{"formula": "Ag3Cr3TiS8", "sg": "Cm, #8", "xc": "hybrid DFT (HSE06)", "calculated Eg (direct) [eV]": 1.56}
{"formula": "Cu2HfTe2Se", "sg": "C2/m, #12", "xc": "hybrid DFT (HSE06)", "calculated Eg (direct) [eV]": 1.09, "calculated band gap including spin-orbit coupling [eV]": 0.76, "calculated min. direct gap (incl. SOC) [eV]": 1.01}
{"formula": "K3Tb(PO4)2", "sg": "P21/m, #11", "xc": "hybrid DFT (HSE06)", "remark": "4f levels left out", "calculated Eg (direct) [eV]": 7.05}
{"formula": "GaPO3S", "sg": "P1, #1", "xc": "hybrid DFT (HSE06)", "calculated Eg (direct) [eV]": 5.32, "calculated band gap including spin-orbit coupling [eV]": 5.16}
{"formula": "K2Ba5Mg4Mn8As12", "sg": "I4/mmm, #139", "xc": "hybrid DFT (HSE06)", "calculated Eg (direct) [eV]": 1.20}
{"formula": "Ag2CuAsO4", "sg": "P1, #1", "xc": "hybrid DFT (HSE06)", "calculated Eg (direct) [eV]": 1.66, "calculated band gap including spin-orbit coupling [eV]": 1.03}
{"formula": "FeAl4O7", "sg": "Cmcm", "xc": "hybrid DFT (HSE06)", "calculated Eg (direct) [eV]": 3.15}
{"formula": "KHS3", "sg": "P21, #4", "xc": "DFT (r2SCAN)", "calculated Eg (direct) [eV]": 2.13}
{"formula": "Ca5VN5", "sg": "Pbcm, #57", "xc": "hybrid DFT (HSE06)", "calculated Eg (direct) [eV]": 2.83}
{"formula": "CuSeO4·H2O", "sg": "P-1, #2", "xc": "hybrid DFT (HSE06)", "calculated Eg (direct) [eV]": 4.33}
{"formula": "K2Co(H2P2O7)2·2H2O", "sg": "P-1, #2", "xc": "hybrid DFT (HSE06)", "calculated Eg (direct) [eV]": 5.14}
{"formula": "Ni15O16", "sg": "R-3m, #166", "xc": "hybrid DFT (HSE06)", "calculated Eg (direct) [eV]": 1.67}
{"formula": "NH4CH2O2N", "sg": "Ibam, #72", "xc": "hybrid DFT (HSE06)", "calculated Eg (direct) [eV]": 7.02, "calculated band gap including spin-orbit coupling [eV]": 6.94}
{"formula": "Fe2VS3", "sg": "P21/m", "xc": "hybrid DFT (HSE06)", "calculated Eg (direct) [eV]": 0.89}
{"formula": "YCuOS", "sg": "P21, #4", "xc": "hybrid DFT (HSE06)", "calculated Eg (direct) [eV]": 3.19, "calculated band gap including spin-orbit coupling [eV]": 2.98}
{"formula": "TlSe-type thallium indium ditelluride", "case": "r2SCAN+rVV10 optimized structure", "xc": "hybrid DFT (HSE06)", "calculated Eg (direct) [eV]": 1.08}